First-principles data

Mn₂TiHf [No. 123] by DFT-r2SCAN (remark: metallic, and in good metals electrons carry most of the heat) → bulk over shear modulus 1.96, longitudinal sound speed 3.90 km/s, transverse sound speed 2.15 km/s, mean sound speed 2.40 km/s, Debye temperature 281 K, minimum lattice thermal conductivity 0.71 W/(m K)
In₃Ni₂Y₂ [No. 12] by DFT-r2SCAN (remark: metallic, and in good metals electrons carry most of the heat) → bulk over shear modulus 2.46, longitudinal sound speed 4.30 km/s, transverse sound speed 2.21 km/s, mean sound speed 2.47 km/s, Debye temperature 269 K, minimum lattice thermal conductivity 0.65 W/(m K)
La2CoCrO6 [P21/c] by r²SCAN+U → bulk over shear modulus 1.87, longitudinal sound speed 6.62 km/s, transverse sound speed 3.70 km/s, mean sound speed 4.12 km/s, Debye temperature 544 K, minimum lattice thermal conductivity 1.5 W/(m K)
Al₄AuPtY₂ [No. 38] by DFT-r2SCAN (remark: metallic, and in good metals electrons carry most of the heat) → bulk over shear modulus 1.60, longitudinal sound speed 5.12 km/s, transverse sound speed 2.99 km/s, mean sound speed 3.32 km/s, Debye temperature 369 K, minimum lattice thermal conductivity 0.86 W/(m K)
Ga₃ZnTi₅ [No. 193] by DFT-r2SCAN (remark: metallic, and in good metals electrons carry most of the heat) → bulk over shear modulus 1.57, longitudinal sound speed 6.17 km/s, transverse sound speed 3.62 km/s, mean sound speed 4.01 km/s, Debye temperature 476 K, minimum lattice thermal conductivity 1.2 W/(m K)
C12H10N4 [P21/c] by r²SCAN+rVV10 → bulk over shear modulus 2.51, longitudinal sound speed 3.89 km/s, transverse sound speed 1.98 km/s, mean sound speed 2.22 km/s, Debye temperature 311 K, minimum lattice thermal conductivity 0.97 W/(m K)
Ni₁₂Mn₃Ta [No. 123] by DFT-r2SCAN (remark: metallic, and in good metals electrons carry most of the heat) → bulk over shear modulus 1.97, longitudinal sound speed 5.87 km/s, transverse sound speed 3.23 km/s, mean sound speed 3.60 km/s, Debye temperature 476 K, minimum lattice thermal conductivity 1.4 W/(m K)
C8H8O4Zn [P-1] by r²SCAN+rVV10 → bulk over shear modulus 1.81, longitudinal sound speed 3.92 km/s, transverse sound speed 2.21 km/s, mean sound speed 2.46 km/s, Debye temperature 348 K, minimum lattice thermal conductivity 1.0 W/(m K)